First-principles data

- tetragonal ZnCuAgSiTe4 (I-4), antisite copper on the zinc sublattice (CuZn): HSE06 (-1/0) charge transition level above the VBM 0.04 eV, (-1/0) charge transition level below the CBM 0.94 eV
- 3C-silicon carbide (F-43m), zinc interstitial defect (Zn(i)): HSE06 (remark: further charges may be stable) (+1/+2) charge transition level above the VBM 2.06 eV, (+1/+2) charge transition level below the CBM 0.17 eV, (0/+1) charge transition level below the CBM 0.04 eV
- a-Y–O (40 at.% Y and 60 at.% O), nickel interstitial defect (Ni(i)), mean over sites: HSE06 (remark: this method failed its lab check; a learned potential made the glass) (+2/+3) charge transition level above the VBM 0.75 eV, (+2/+3) charge transition level below the CBM 4.43 eV, (+1/+2) charge transition level above the VBM 2.60 eV, (+1/+2) charge transition level below the CBM 2.58 eV, (0/+1) charge transition level above the VBM 3.71 eV, (0/+1) charge transition level below the CBM 1.47 eV
- monoclinic AlVO4 (aluminium vanadate) (C2/m), molybdenum on the vanadium site (Mo(V)): HSE06 (remark: further charges may be stable) (0/+1) charge transition level above the VBM 2.81 eV, (0/+1) charge transition level below the CBM 1.06 eV
- a-Ti–O (33.3 at.% Ti and 66.7 at.% O), carbon interstitial defect (C(i)), mean over sites: HSE06 (remark: this method failed its lab check; a learned potential made the glass; the carrier often lies away from the defect) (+3/+4) charge transition level above the VBM 3.34 eV, (+3/+4) charge transition level below the CBM 0.90 eV
- Na4AgF5 (Immm), Ag vacancy: r2SCAN with HSE06 band edges (remark: further charges may be stable; Its formation energy is below zero at every Fermi level, so either the crystal takes up this defect in bulk, or a competing phase that would limit it isn't listed) (-1/0) charge transition level above the VBM 1.96 eV, (-1/0) charge transition level below the CBM 1.72 eV
- orthorhombic SnBeAsP (I212121), aluminum on the beryllium site (AlBe): r2SCAN with HSE06 band edges (0/+1) charge transition level above the VBM 1.35 eV, (0/+1) charge transition level below the CBM 0.03 eV
- wurtzite GaN (P63mc), Be on Ga's site next to Be on Ga's site: r2SCAN (-2/-1) charge transition level above the VBM 0.71 eV
- orthorhombic CaHAsO4·H2O (Pbcn), fluorine on the oxygen site (FO), site 8d at 0.11 0.01 0.66: HSE06 (-1/+1) charge transition level above the VBM 3.91 eV, (-1/+1) charge transition level below the CBM 2.36 eV
- rhombohedral AgTaO3 (silver tantalate) (R-3c), oxygen vacancy defect (VO): r2SCAN with HSE06 band edges (remark: further charges may be stable) (0/+2) charge transition level above the VBM 2.76 eV, (0/+2) charge transition level below the CBM 0.61 eV
- tetragonal Cd4MgS5 (I-4), antisite sulfur on the cadmium sublattice (SCd): HSE06 (+1/+2) charge transition level above the VBM 0.19 eV, (+1/+2) charge transition level below the CBM 2.39 eV, (0/+1) charge transition level above the VBM 0.82 eV, (0/+1) charge transition level below the CBM 1.77 eV, (-1/0) charge transition level above the VBM 1.86 eV, (-1/0) charge transition level below the CBM 0.73 eV
- rhombohedral NaLuS2 (sodium lutetium sulfide) (R-3m), sodium self-interstitial (Na(i)): r2SCAN with HSE06 band edges (0/+1) charge transition level above the VBM 3.23 eV, (0/+1) charge transition level below the CBM 0.05 eV
- Bi3(TeO6)(BO3) (P63), Pb on Bi's site: HSE06 (-1/+1) charge transition level above the VBM 1.07 eV, (-1/+1) charge transition level below the CBM 2.96 eV
- a-La–O (40 at.% La and 60 at.% O), boron interstitial defect (B(i)), mean over sites: HSE06 (remark: this method failed its lab check; a learned potential made the glass; the carrier often lies away from the defect) (+2/+3) charge transition level above the VBM 3.85 eV, (+2/+3) charge transition level below the CBM 0.91 eV, (+1/+2) charge transition level above the VBM 3.95 eV, (+1/+2) charge transition level below the CBM 0.81 eV
- SrCaP2 (P-62m), As on P's site, site 2e at 0 0 0.19: HSE06 (-1/0) charge transition level above the VBM 1.10 eV, (-1/0) charge transition level below the CBM 0.03 eV
- orthorhombic CdSbS2Cl (Pnma), lithium on the cadmium site (LiCd): r2SCAN with HSE06 band edges (-1/0) charge transition level above the VBM 0.05 eV, (-1/0) charge transition level below the CBM 2.36 eV
- triclinic NbLi4KO5 (P-1), oxygen vacancy defect (VO), site 2i at 0.42 0.71 0.87: r2SCAN with HSE06 band edges (+1/+2) charge transition level above the VBM 3.19 eV, (+1/+2) charge transition level below the CBM 2.41 eV, (0/+1) charge transition level above the VBM 3.50 eV, (0/+1) charge transition level below the CBM 2.09 eV, (-1/0) charge transition level above the VBM 4.86 eV
- 2H-molybdenum disulphide (P63/mmc), carbon on the sulfur site complexed with rhenium on the molybdenum site (CS–ReMo): HSE06 (0/+1) charge transition level above the VBM 0.11 eV, (0/+1) charge transition level below the CBM 1.32 eV, (-1/0) charge transition level above the VBM 0.91 eV, (-1/0) charge transition level below the CBM 0.53 eV
- SrCuSeF (P4/nmm), Se on F's site: r2SCAN with HSE06 band edges (-1/0) charge transition level above the VBM 0.11 eV, (-1/0) charge transition level below the CBM 2.38 eV
- monoclinic Cd2Ge2As3P (C2), antimony on the germanium site (SbGe): HSE06 (0/+1) charge transition level above the VBM 0.82 eV, (0/+1) charge transition level below the CBM 0.00 eV
- a-Al–O (40 at.% Al and 60 at.% O), oxygen self-interstitial (O(i)), mean over sites: HSE06 (remark: this method failed its lab check; a learned potential made the glass) (-2/0) charge transition level above the VBM 1.96 eV, (-2/0) charge transition level below the CBM 3.50 eV
- wurtzite zinc oxide, silver on the zinc site (AgZn): r2SCAN with HSE06 band edges (remark: further charges may be stable) (-1/0) charge transition level above the VBM 1.44 eV, (-1/0) charge transition level below the CBM 1.09 eV [experiment: ZnO (P63mc): defect level above the valence band = 200 meV (for Ag, acceptor, approximate), defect level below the conduction band = 0.23 eV (for Ag, acceptor, on Zn site)]
- orthorhombic GaMg2PN4 (Pmn21), antisite gallium on the nitrogen sublattice (GaN), site 4b at 0.22 0.81 0.09: HSE06 (remark: further charges may be stable) (0/+1) charge transition level above the VBM 2.27 eV, (0/+1) charge transition level below the CBM 1.78 eV, (-1/0) charge transition level above the VBM 2.95 eV, (-1/0) charge transition level below the CBM 1.10 eV, (-2/-1) charge transition level above the VBM 3.87 eV, (-2/-1) charge transition level below the CBM 0.17 eV
- orthorhombic GaVO4 (gallium vanadate) (Cmcm), fluorine on the oxygen site (F(O)), site 8f at 0 0.24 0.03: r2SCAN with HSE06 band edges (remark: further charges may be stable) (0/+1) charge transition level above the VBM 3.01 eV, (0/+1) charge transition level below the CBM 1.75 eV
- tetragonal HfSiO4 (hafnium silicate) (I41/amd), boron on the silicon site complexed with a hydrogen interstitial defect (B(Si)–H(i)): r2SCAN (0/+1) charge transition level above the VBM -0.06 eV, (-2/0) charge transition level above the VBM 4.85 eV
- scheelite lutetium niobate (I41/a), oxygen vacancy defect (VO): DD-RSH-CAM (remark: further charges may be stable) (+1/+2) charge transition level above the VBM 3.90 eV, (+1/+2) charge transition level below the CBM 2.56 eV, (0/+1) charge transition level above the VBM 4.81 eV, (0/+1) charge transition level below the CBM 1.65 eV
- rosiaite-type calcium metaantimonate, tungsten on the antimony site (WSb): DD-RSH-CAM (0/+1) charge transition level above the VBM 4.44 eV
- trigonal Mg2SeS (P3m1), hydrogen interstitial defect (H(i)): r2SCAN with HSE06 band edges (-1/+1) charge transition level above the VBM 2.29 eV, (-1/+1) charge transition level below the CBM 1.56 eV
- zinc-blende gallium arsenide (F-43m), zinc on the gallium site complexed with a hydrogen interstitial defect (Zn(Ga)–H(i)): HSE06 (remark: at or just beyond a band edge in HSE06) (-2/0) charge transition level above the VBM 1.45 eV, (-2/0) charge transition level below the CBM -0.10 eV
- perovskite calcium stannate, antisite calcium on the tin sublattice (CaSn): HSE06 (remark: further charges may be stable) (-1/+2) charge transition level above the VBM 1.04 eV, (-1/+2) charge transition level below the CBM 3.15 eV, (-2/-1) charge transition level above the VBM 1.28 eV, (-2/-1) charge transition level below the CBM 2.91 eV
- Sr5Ge2N6 (C2/c), Ge on N's site, site 8f at 0.22 0.07 0.44: HSE06 (remark: further charges may be stable) (0/+3) charge transition level above the VBM 0.81 eV, (0/+3) charge transition level below the CBM 1.70 eV, (-1/0) charge transition level above the VBM 1.56 eV, (-1/0) charge transition level below the CBM 0.94 eV
- rhombohedral bismuth triiodide, nickel on the bismuth site (NiBi): r2SCAN+rVV10 with HSE06 band edges (-3/-2) charge transition level above the VBM 2.85 eV, (-3/-2) charge transition level below the CBM 0.23 eV